Simulation summary

According to r²SCAN+D3(BJ), ZrHf2S2Se4 (P3m1) has a hole mass (harmonic mean over directions) of 0.290 m_e.
According to r²SCAN with HSE06 band edges, a zinc-on-magnesium substitution (Zn(Mg)) in tetragonal magnesium difluoride (at the allowed chemical potentials that minimize its formation energy) (remark: further charges may be stable) has a formation energy with Fermi level in mid gap of 0.14 eV.
At the DFT-r2SCAN level, CsLi2Cd2F7 (Imm2) shows a calculated band gap of 4.33 eV.
At the r²SCAN+rVV10 level, ordered Ba0.75Ca0.25Se (P4/mmm) shows a shear modulus of 25.0 GPa, a Young's modulus of 62.8 GPa, a Poisson ratio of 0.25, a density of 4.71 g/cm³, a hydrostatic bulk modulus of 42.5 GPa and a universal anisotropy index of 1.0.
At the DFT-HSE06 level, YSH (P63/mmc) (biaxial ε_∥ = -1%, (11-20) plane) shows a lowest optical phonon at the zone centre (negative if imaginary) of 129.9 cm⁻¹.
According to DFT-HSE06, AcZnPuO6 (P312) has a calculated least direct gap of 2.88 eV.
At the DFT-r2SCAN level, NaSb5O12 (R3m) (no spin) shows a calculated least direct gap of 2.56 eV.
According to r²SCAN+rVV10, RbNaTeBr6 (P312) has a mean electron effective mass of 1.60 electron masses.
According to DFT-r2SCAN, LaPd2CuGa2 (Cmmm) has a unscreened plasma energy of free electrons of 4.94 eV, a least unscreened plasma energy over polarisations of 3.79 eV, a lowest plasmon of 13.15 eV, a plasmonic quality −ε1/ε2 at 633 nm of 0.40, a sunlight absorbed by an opaque piece of 39 % and a daylight through a 10 nm film of 37 %.
At the DFT-r2SCAN level, La3FeC3 (Cmcm) shows a plasma frequency of 1.66 eV, a rms Fermi velocity of 2.55 ×10⁵ m/s, a resistivity times mean free path of 50.7 ×10⁻¹⁶ Ω m², a lowest plasma frequency of 1.36 eV, a highest plasma frequency of 2.07 eV and a resistivity times mean free path along best axis of 34.8 ×10⁻¹⁶ Ω m².
At the r²SCAN with HSE06 band edges level, Zn vacancy in SrCaZnP2 (Cmc21) (remark: further charges may be stable) shows a transition level above valence band (+2/-2) of 0.18 eV and a transition level below conduction band (+2/-2) of 0.82 eV.
According to r²SCAN+rVV10 with HSE06 band edges, the monoclinic HfS3(001)/tetragonal InGaSb2(112) [zincblende (110)] interface has a valence offset (film less substrate) of -2.00 eV and a conduction offset (film less substrate) of -0.18 eV.
At the DFT-HSE06 level, BeAl2GeO6 (Pna21) (NSP calculation) shows a formation energy of -2.67 eV per atom.
According to r²SCAN+rVV10, Tl2Pb3USe6 (C2/m) has an energy above hull of 18 meV/atom, a cohesive energy of 3.85 eV/atom, a density of 8.09 g/cm³ and a formation energy with spin-orbit coupling of -0.757 eV/atom.
According to AM05, HgZn5Se2Te4 (P3m1) has a volume of 27.4 Å³ per atom.
According to DFT-r2SCAN, ordered Ge0.5Si0.5O2 (I-4) has a lattice thermal conductivity in its best direction at 300 K by the Boltzmann equation in r2SCAN of 13.50 W/(m K).
According to DFT-r2SCAN, YGa2Ge (P4/mmm) has a unscreened plasma energy of free electrons of 7.58 eV, a least unscreened plasma energy over polarisations of 7.43 eV, a lowest plasmon of 14.76 eV, a plasmonic quality −ε1/ε2 at 633 nm of 0.52, a sunlight absorbed by an opaque piece of 24 % and a daylight through a 10 nm film of 15 %.
According to HSE06 with spin–orbit coupling, ordered Ge0.1875Si0.8125 (P1) has a undoped carriers of each sign (600 K) of 2.2e+15 per cm³ and a undoped carriers of each sign (900 K) of 1.4e+17 per cm³.
At the r²SCAN with spin–orbit coupling level, holes in ZnScF5 (C2/c) shows a Seebeck coefficient at 900 K (doping 1e+18 per cm³) of 800 μV/K, a Seebeck coefficient at 900 K (doping 1e+19 per cm³) of 602 μV/K, a Seebeck coefficient at 900 K (doping 1e+20 per cm³) of 404 μV/K and a Seebeck coefficient at 900 K (doping 1e+21 per cm³) of 207 μV/K.
At the PBE0 level, the magnesium–vacancy complex (Mg(Al)–Vac(Al)) in aluminium nitride (remark: Mg_Al–v_Al(-4) may not be converged; Mg_Al–v_Al can rearrange into a lower defect; v_Al can rearrange into a lower defect) shows a binding energy (positive if they attract) (Mg_Al(-1) + v_Al(-3) → Mg_Al–v_Al(-4)) of -1.35 eV.
At the r²SCAN+rVV10 level, KCdSbTe3 (P21/m) shows a field gradient Vzz (K) of 0.31 ×10²¹ V/m², a field gradient's asymmetry (K) of 0.15, a quadrupole coupling size (K) of 0.454 MHz, a highest NQR line (K) of 0.228 MHz, a field gradient Vzz (Cd) of -2.96 ×10²¹ V/m² and a field gradient's asymmetry (Cd) of 0.63.
At the HSE06 with spin–orbit coupling level, holes in NaMgSb (P4/nmm) shows a Seebeck coefficient at 600 K (doping 1e+18 per cm³) of 604 μV/K, a Seebeck coefficient at 600 K (doping 1e+19 per cm³) of 410 μV/K, a Seebeck coefficient at 600 K (doping 1e+20 per cm³) of 239 μV/K and a Seebeck coefficient at 600 K (doping 1e+21 per cm³) of 100 μV/K.
According to DFT-r2SCAN, the tetragonal palladium difluoride (1 0 2) surface (top layer F, then Pd) has a filled surface states above valence top of 0.12 eV, an empty surface states below conduction bottom of 0.85 eV and a tensile surface stress averaged over directions of 0.7 N/m.
According to r²SCAN+rVV10 with HSE06 band edges, a vertical MgBr2/In2Se3-tet heterostructure of monolayers (remark: this method failed a lab check: barrier for holes) has a hole barrier from the lower sheet into the upper of 2.54 eV.
At the DFT-r2SCAN level, NaScS2 (R-3m) shows a shear modulus of 38.7 GPa, a Young's modulus of 94.7 GPa, a Poisson ratio of 0.22, a density of 2.73 g/cm³, a hydrostatic bulk modulus of 55.9 GPa and a universal anisotropy index of 0.34.
According to r²SCAN+U with spin–orbit coupling, electrons in the conduction band of Ca4NiO6 (R-3c) has a highest power factor over relaxation time (300 K) of 16 ×10¹⁰ W/(m K² s), a highest power factor over relaxation time (600 K) of 28 ×10¹⁰ W/(m K² s) and a highest power factor over relaxation time (900 K) of 31 ×10¹⁰ W/(m K² s).
According to DFT-r2SCAN, Y5NiZn4 (P4/mmm) has a bulk modulus of 69 GPa.
At the DFT-PBEsol level, SrPbS2O8 (P-3m1) (remark: doubtful) shows a mean electron effective mass of 1.70 electron masses.
At the DFT-r2SCAN level, ordered W0.5Mo0.5 (Cmme) shows a permittivity at 633 nm (ε1) of 4.7 and a permittivity at 633 nm (ε2) of 30.
At the DFT-r2SCAN level, RaZr(AsO4)2 (C2/m) shows a mean Bader charge (Ra) of 1.75 e, a mean Bader charge (Zr) of 2.78 e, a mean Bader charge (As) of 2.86 e and a mean Bader charge (O) of -1.28 e.
According to r²SCAN+rVV10 with HSE06 band edges, C2/m Y2Si2O7(110) on Pnma InSbS3(001) has a valence offset (film less substrate) of -1.64 eV and a conduction offset (film less substrate) of 2.83 eV.
At the DFT-r2SCAN level, Ho(CH3ON)2(HCO2)3 (C2) shows a strongest Raman line of 75 cm-1, a strongest Raman line percent of area of 8, a strongest Raman line efficiency of 52 ×10⁻⁹ per cm per sr, a total Raman efficiency of 630 ×10⁻⁹ per cm per sr and a mean electronic permittivity of 2.56.